Crystal, Symmetry, System, Method, Result
Be7Cu16PbSi7SnTe32, No. 111, -, HSEsol, cell volume per atom 25 Å3/atom
ErSiTi (1 0 1) surface, No. 129, a half layer of Si termination above Ti, r2SCAN, isotropic surface stress f (tensile positive) 0.7 N/m
Cl8Na2NpPu, No. 10, -, r2SCAN+U, energy above the convex hull 50 meV/atom; mass per unit volume 3.82 g cm⁻³
B2CsNi2, No. 63, -, r2SCAN, net magnetic moment μ 0.0 μB/atom